La2Ni2GeSi (P-6m2) / r²SCAN / hull distance 46 meV/atom / E_coh 5.02 eV/atom / D(EF) 0.98 per eV per atom / bare electronic specific heat coefficient γ 13.86 mJ/(mol K²) / density 6.56 g/cc